First-principles data

AgAsO2 (P21/m) was studied in PBEsol, where its E_f equals -0.72 eV/atom.